DFT results

DFT (r2SCAN) predicts that trigonal La₃YS₆ [#156] has a lowest optical phonon at the zone centre (negative if imaginary) of 53.60 cm⁻¹, a mean electronic relative permittivity of 6.257, a long-wavelength refractive index (mean over directions) of 2.501 and a birefringence (extraordinary less ordinary index) of -0.040.